Simulation summary

Formula, Symmetry, Functional, Unit cell volume (Z = 1) [Å³], Volume per atom [Å³]
O₁₆SrVZr₇, P1, r2SCAN0, 309.5, 12.38